Task: estimate the DFT (r2SCAN) result for Ru2Ir (I4/mmm).
Answer: magnetic moment 0.00 μB per formula unit

Q: What does DFT (r2SCAN) give for PdP2 (Pa-3)?
A: The magnetic moment is 0.00 μB per formula unit.

Q: What does DFT (PBEsol) give for CoCu8 (I4/mmm) (remark: other calculations of this phase find no net moment)?
A: The magnetic moment is 1.10 μB per formula unit.

Q: What does r2SCAN+rVV10 give for In3SbS4 (P21/m)?
A: The magnetic moment is 0.00 μB per formula unit.

Q: What does PBE+U give for CaCo3Mn4O12 (Im-3) (remark: another spin order may be lower)?
A: The magnetic moment is 21.0 μB per formula unit.

Q: What does DFT (r2SCAN) give for Co10AlB3 (Fm-3m)?
A: The magnetic moment is 12.61 μB per formula unit.

Task: estimate the DFT (r2SCAN) result for La2PtGe2 (P41212).
Answer: magnetic moment 0.00 μB per formula unit

Q: What does DFT (r2SCAN) give for TiTa2N2 (R-3m)?
A: The magnetic moment is 0.00 μB per formula unit.

Task: estimate the DFT (r2SCAN) result for Hf2TiCo2Si3 (Cmcm).
Answer: magnetic moment 0.00 μB per formula unit

Q: What does r2SCAN+rVV10 give for Ga3Mo4Se10S (P321)?
A: The magnetic moment is 0.00 μB per formula unit.

Q: What does DFT (r2SCAN) give for SrLaTe2 (P-3m1)?
A: The magnetic moment is 0.00 μB per formula unit.

Task: estimate the DFT (r2SCAN) result for HfCrTiN3 (Imm2) (remark: another spin order may be lower).
Answer: magnetic moment 2.13 μB per formula unit